Simulation summary

compound; space group; system; functional; M_tot(host cell + one P atom) − M_tot(host cell) [μ_B]
Sc4HfN5; Immm; interstitial P; r2SCAN; 0.00